Calculated properties

## (131) MnFeB3 surface in Cmcm
r2SCAN results
remark: on (131), next to B, Fe and Mn
energy of N2's fragments side by side in r2SCAN: -0.31 eV